{"formula": "monoclinic Sr₃PdIn₃", "sg": "C2/m, #12", "xc": "r2SCAN meta-GGA", "resistivity times mean free path along worst axis [×10⁻¹⁶ Ω m²]": 63.7}
{"formula": "triclinic Pt₄Cu₇", "sg": "P1, #1", "xc": "r2SCAN meta-GGA", "resistivity times mean free path along worst axis [×10⁻¹⁶ Ω m²]": 16.9}
{"formula": "Y3Ir2PdIn2Sn", "sg": "Amm2", "xc": "r2SCAN meta-GGA", "resistivity times mean free path along worst axis [×10⁻¹⁶ Ω m²]": 21.5}
{"formula": "orthorhombic SrLaAg₁₀", "sg": "Pmmm, #47", "xc": "r2SCAN meta-GGA", "resistivity times mean free path along worst axis [×10⁻¹⁶ Ω m²]": 24.4}
{"formula": "tetragonal Mg₅Ag₂In", "sg": "I4/mcm, #140", "xc": "r2SCAN meta-GGA", "resistivity times mean free path along worst axis [×10⁻¹⁶ Ω m²]": 17.3}
{"formula": "tetragonal La₁₂ScAl₃", "sg": "P4/mmm, #123", "xc": "r2SCAN meta-GGA", "resistivity times mean free path along worst axis [×10⁻¹⁶ Ω m²]": 21.2}
{"formula": "orthorhombic Hf₂NiPt", "sg": "Amm2, #38", "xc": "r2SCAN meta-GGA", "resistivity times mean free path along worst axis [×10⁻¹⁶ Ω m²]": 18.9}
{"formula": "tetragonal Sr₂AgGa₇", "sg": "P-4m2, #115", "xc": "r2SCAN meta-GGA", "resistivity times mean free path along worst axis [×10⁻¹⁶ Ω m²]": 34.8}